DFT results

At the DFT (LDA) level, Cu₂HgSnSe₂Te₂ (P1, triclinic) (P1 ordering, 67% unlike pairs) (remark: doubtful: it includes the strain energy of another functional's geometry) shows an energy difference ΔE with respect to the C2 ordered configuration of 2.479 meV per atom.